Simulation summary

| Compound | Space group | Functional | E_f [eV/atom] |
|---|---|---|---|
| FeSc₂GaO₆ | Pna2₁ | r2SCAN+U | -2.92 |